First-principles data

crystal; space group; theory; share of the lattice thermal conductivity that is tunnelling between modes at 300 K by the Boltzmann equation in r2SCAN [%]; ratio of the best direction's lattice thermal conductivity to the worst's at 300 K by the Boltzmann equation in r2SCAN; lattice thermal conductivity in its worst direction at 300 K by the Boltzmann equation in r2SCAN [W/(m K)]; mean width of the phonons, as a share of their frequency, at 300 K by the Boltzmann equation in r2SCAN [%]; mean lattice thermal conductivity in r2SCAN at 300 K [W/(m K)]
RaMg2Sb2O8; R-3; Boltzmann equation in r2SCAN; 22.84; 1.85; 1.03; 4.17; 1.62